DFT results

| Compound | Space group | Method | Remark | Result |
|---|---|---|---|---|
| MgCd2Se3 | Cmc21 | DFT-PBEsol | - | unit cell volume (Z = 4) 658.7 Å³ |
| NaBi₅Ta₄O₁₈ | Cm | DFT-r2SCAN | - | unit cell volume (56 atoms) 757.7 Å³ |
| Pd₃TeSSe₄ | P3m1 | rev-vdW-DF2 | - | unit cell volume 181.4 Å³; number of formula units Z 1 |
| K₂NaBi | P6₃/mmc | DFT-PBEsol | - | unit cell volume 310.5 Å³; number of formula units Z 2 |
| cuprite-type silver oxide | - | DFT-r2SCAN | - | conventional cell volume 107.4 Å³; number of atoms in the cell 6 |
| TiIrO₄ | Cmmm | DFT-PBE | - | unit-cell volume (Z = 2) 130.2 Å³ |
| Ti₃Ta₂Rh | Cmmm | DFT-r2SCAN | - | volume of the conventional unit cell (Z = 4) 393.1 Å³ |
| Ca3Hg2 | P4/mbm | DFT-r2SCAN | - | unit cell volume (10 atoms) 301.6 Å³ |
| W3MoMn8 | P3m1 | SCAN | - | cell volume 142.9 Å³; number of atoms in the cell 12 |
| Rb₃Ca₂Cl₇ | I4/mmm | revPBE+D3(BJ) | - | cell volume (Z = 2) 782.1 Å³ |
| Li₃Y₂P₃ | R3̄m | r2SCAN+rVV10 | - | unit-cell volume (hexagonal axes, 24 atoms) 423.6 Å³ |
| strontium pyrotantalate (Sr₂Ta₂O₇) | C2/m | DFT-PBEsol | - | conventional cell volume (Z = 2) 387.2 Å³ |
| CsBaAs | P4/nmm | PET-OMAD-S (machine-learned potential) | - | unit-cell volume 264.0 Å³; number of formula units Z 2 |
| CaCl2 | Pbca | r2SCAN+rVV10 | - | cell volume V (24 atoms) 588.5 Å³ |
| ordered Zr₀.₅Ti₀.₅VN₂ | P2/m | DFT (LDA) | doubtful | cell volume 74.91 Å³; number of atoms in the cell 8 |
| YInSiO₅ | C2/c | DFT-r2SCAN | - | unit-cell volume 820.5 Å³; number of atoms in the cell 64; volume per atom 12.82 Å³ |
| YBaCuFeO₅ | P4mm | DFT-PBEsol | not the ground state | volume of the unit cell (Z = 1) 111.2 Å³ |
| Al₇P₄Sb₃ | R3m | MACE-MPA-0 (machine-learned potential) | - | conventional cell volume (hexagonal axes) 1014 Å³; number of atoms in the cell 42 |
| LaAgO₃ | Ama2 | MACE-MPA-0 (machine-learned potential) | - | volume of the conventional unit cell (20 atoms) 305.9 Å³ |
| InAlPAs | P3m1 | PET-OMat-S (machine-learned potential) | - | volume of the unit cell 99.63 Å³; number of formula units Z 1 |
| TiAu2 | I4/mmm | SevenNet-l3i5 (machine-learned potential) | - | unit cell volume 103.8 Å³; number of formula units Z 2 |
| HfTi₂Ga₃ | P3̄m1 | DFT-PBEsol | - | cell volume V (Z = 1) 98.03 Å³ |
| monoclinic yttrium oxide | - | DFT-r2SCAN | - | unit cell volume 412.8 Å³; number of formula units Z 6 |
| Sc₄BiTe₂Se | I4/mmm | DFT-r2SCAN | - | cell volume V 396.9 Å³; number of atoms in the cell 16 |